Computed values

compound, space group, method, result, experimental value
La2Co3Zn14, R-3m, r²SCAN, theoretical density 7.64 g/cc; ΔE vs. competing phases 36 meV/atom; atomisation energy per atom 2.48 eV/atom; total DOS at the Fermi energy 0.43 per eV per atom, -
Tl2SrXeS2, R-3m, r²SCAN+rVV10, theoretical density 5.52 g/cc; ΔE vs. competing phases 28 meV/atom; atomisation energy per atom 3.16 eV/atom, -
RbBi2CuTeSe3, Cmcm, r²SCAN+rVV10, theoretical density 6.62 g/cc; ΔE vs. competing phases 49 meV/atom; atomisation energy per atom 3.13 eV/atom, -
trigonal CaF₆Sr₂, P3₁12, r²SCAN, theoretical density 3.99 g/cc; ΔE vs. competing phases 12 meV/atom; atomisation energy per atom 5.45 eV/atom, -
tetragonal F₆Li₂Zr, P4₂/mnm, r²SCAN, theoretical density 3.51 g/cc; ΔE vs. competing phases 27 meV/atom; atomisation energy per atom 5.23 eV/atom, -
tetragonal ordered AlP₀.₅As₀.₅, P4̄m2, GGA-PBEsol, theoretical density 3.065 g/cc; average nearest-neighbor distance ⟨d_NN⟩ 2.400 angstrom; a-axis lattice constant 3.942 angstrom; cell parameter along the c axis 5.574 angstrom; average distance from Al to its 4 nearest neighbors 2.414 angstrom, -
tetragonal Ba₂BeH₆, I4̄2m, r²SCAN, theoretical density 3.24 g/cc; atomisation energy per atom 2.88 eV/atom, -
hexagonal HLiPt, P6̄m2, r²SCAN, theoretical density 11.78 g/cc; atomisation energy per atom 3.56 eV/atom; total DOS at the Fermi energy 0.217 per eV per atom, -
monoclinic LuMg₃S₅Tl, P2/m, r²SCAN+rVV10, theoretical density 5.02 g/cc; ΔE vs. competing phases 25 meV/atom; atomisation energy per atom 4.45 eV/atom, -
matlockite (ClFPb), -, r²SCAN, theoretical density 7.09 g/cc; ΔE vs. competing phases -42 meV/atom; atomisation energy per atom 3.70 eV/atom, "density = 7.12 g/cm³ (matlockite, measured specific gravity)"
Gd2Ni5Cu8Al4, C2/m, r²SCAN, theoretical density 7.85 g/cc; ΔE vs. competing phases 72 meV/atom; atomisation energy per atom 4.37 eV/atom; total DOS at the Fermi energy 0.48 per eV per atom, -
orthorhombic Cs₂LiPS₄, Imm2, r²SCAN, theoretical density 2.92 g/cc; ΔE vs. competing phases 10 meV/atom; atomisation energy per atom 3.47 eV/atom, -
Li2IrN, Immm, r²SCAN, theoretical density 7.83 g/cc; ΔE vs. competing phases -107 meV/atom; atomisation energy per atom 4.22 eV/atom; total DOS at the Fermi energy 0.24 per eV per atom, -
monoclinic Cl₄PbSn, P2/m, r²SCAN+rVV10, theoretical density 4.29 g/cc; ΔE vs. competing phases 101 meV/atom; atomisation energy per atom 3.21 eV/atom, -
Ag3VSe4, P-43m, r²SCAN+rVV10, theoretical density 5.09 g/cc; ΔE vs. competing phases 66 meV/atom; atomisation energy per atom 3.49 eV/atom, -
Co2P, Fm-3m, r²SCAN, theoretical density 7.43 g/cc; ΔE vs. competing phases -96 meV/atom; atomisation energy per atom 4.73 eV/atom; total DOS at the Fermi energy 0.44 per eV per atom, Co2P (Pnma): density = 7.4 g/cm³ (pycnometry)
monoclinic Cl₄F₂Rb₂U, C2/m, r²SCAN+U, theoretical density 3.69 g/cc, -
MgMn2Ni4Al, P4/mmm, r²SCAN, theoretical density 6.62 g/cc; atomisation energy per atom 4.15 eV/atom; total DOS at the Fermi energy 0.541 per eV per atom, -
LiSc6Mg, P-6m2, GGA-PBE, theoretical density 2.62 g/cc; ΔE vs. competing phases 116 meV/atom; atomisation energy per atom 3.38 eV/atom; total DOS at the Fermi energy 1.37 per eV per atom, -
tetragonal Al₆NbSc, P4/mmm, r²SCAN, theoretical density 3.75 g/cc; ΔE vs. competing phases 78 meV/atom; atomisation energy per atom 4.40 eV/atom; total DOS at the Fermi energy 0.38 per eV per atom, -
L12 HfIr₃, -, r²SCAN, theoretical density 20.47 g/cc; atomisation energy per atom 7.78 eV/atom; total DOS at the Fermi energy 0.66 per eV per atom, -
cubic CdH₆IrK, F4̄3m, r²SCAN, theoretical density 5.52 g/cc; ΔE vs. competing phases 138 meV/atom, -
rhombohedral MgMnO₂, R3̄m, GGA-PBE, theoretical density 4.48 g/cc; ΔE vs. competing phases 99 meV/atom; atomisation energy per atom 4.86 eV/atom, -
rhombohedral GaHSr, R3̄m, r²SCAN, theoretical density 4.09 g/cc; ΔE vs. competing phases 66 meV/atom; atomisation energy per atom 2.89 eV/atom; total DOS at the Fermi energy 0.27 per eV per atom, -
hexagonal BeCCa, P6₃/mmc, r²SCAN, theoretical density 2.74 g/cc; atomisation energy per atom 4.50 eV/atom; total DOS at the Fermi energy 0.10 per eV per atom, -
rhombohedral FeMn₂O₆Ta, R3, r²SCAN+U, theoretical density 6.59 g/cc, -
Sr3Ga2Al2, Immm, r²SCAN, theoretical density 3.62 g/cc; ΔE vs. competing phases 23 meV/atom; atomisation energy per atom 3.01 eV/atom; total DOS at the Fermi energy 0.57 per eV per atom, -
cubic AsRhTe, P2₁3, r²SCAN+rVV10, theoretical density 8.59 g/cc; ΔE vs. competing phases -44 meV/atom; atomisation energy per atom 4.37 eV/atom, "AsRhTe (pyrite type, Pa-3): density = 8.66 g/cm³ (298 K, X-ray density)"
hexagonal BLiNi, P6₂22, r²SCAN, theoretical density 4.36 g/cc; ΔE vs. competing phases 60 meV/atom; atomisation energy per atom 4.41 eV/atom; total DOS at the Fermi energy 0.17 per eV per atom, -
hexagonal ordered KW₁.₅Mo₁.₅Se₃, P6̄, r²SCAN+rVV10, theoretical density 7.27 g/cc; ΔE vs. competing phases -3 meV/atom; atomisation energy per atom 5.10 eV/atom, -
Hf3TiRe2Ni2, P-4m2, r²SCAN, theoretical density 13.82 g/cc; atomisation energy per atom 6.42 eV/atom; total DOS at the Fermi energy 0.73 per eV per atom, -
orthorhombic B₄MgRu, Cmmm, r²SCAN, theoretical density 4.99 g/cc; ΔE vs. competing phases 49 meV/atom; atomisation energy per atom 5.68 eV/atom; total DOS at the Fermi energy 0.27 per eV per atom, -